{"formula": "HfTi4In", "sg": "Cmmm", "xc": "r2SCAN", "unit-cell volume (12 atoms) [Å³]": 225.5}
{"formula": "Mg2CdPbSeTe3", "sg": "Pm", "xc": "PBEsol", "unit-cell volume [Å³]": 261.2, "number of atoms in the cell": 8, "volume per atom [Å³]": 32.65}
{"formula": "MgS", "sg": "P-43m", "xc": "r2SCAN", "unit-cell volume (8 atoms) [Å³]": 206.7}
{"formula": "MnCuSb", "sg": "F-43m", "xc": "PBE", "remark": "not the ground state", "unit-cell volume (12 atoms) [Å³]": 228.7}
{"formula": "MoRu3", "sg": "Pm-3m", "xc": "r2SCAN-L", "unit-cell volume [Å³]": 57.07, "number of atoms in the cell": 4, "volume per atom [Å³]": 14.27}
{"formula": "Mg5Zn2", "sg": "Ibam", "xc": "r2SCAN", "unit-cell volume (Z = 4) [Å³]": 551.6}
{"formula": "TiNbSi4", "sg": "F222", "xc": "PET-OMat-S (machine-learned potential)", "unit-cell volume [Å³]": 348.0, "number of formula units Z": 4}
{"formula": "calcite (CaCO3)", "xc": "LDA", "unit-cell volume (hexagonal axes) [Å³]": 349.4, "number of atoms in the cell": 30}
{"formula": "Sc2SiGeO7", "sg": "Cm", "xc": "PBEsol", "unit-cell volume (Z = 2) [Å³]": 261.9}
{"formula": "BaCaTiNbO6", "sg": "P4mm", "xc": "PBE", "unit-cell volume [Å³]": 130.4, "number of atoms in the cell": 10}
{"formula": "RbLiTeBr6", "sg": "P312", "xc": "PET-MAD-S 1.6 (machine-learned potential)", "unit-cell volume [Å³]": 332.4, "number of formula units Z": 1}
{"formula": "Ti3Au2NiInAl2", "sg": "Amm2", "xc": "r2SCAN", "unit-cell volume [Å³]": 292.3, "number of atoms in the cell": 18}
{"formula": "Mn2SnSb", "sg": "Pnma", "xc": "r2SCAN", "unit-cell volume (Z = 4) [Å³]": 337.8}
{"formula": "Hf(BH4)2F2", "sg": "Fmm2", "xc": "r2SCAN+rVV10", "unit-cell volume (52 atoms) [Å³]": 478.4, "volume per atom [Å³]": 9.200}
{"formula": "Ga4In3N7", "sg": "R3m", "xc": "PBE0", "unit-cell volume (hexagonal axes) [Å³]": 549.3, "number of formula units Z": 3}
{"formula": "Mn2FeSn", "sg": "Cmcm", "xc": "PBEsol", "unit-cell volume [Å³]": 209.9, "number of atoms in the cell": 16, "volume per atom [Å³]": 13.12}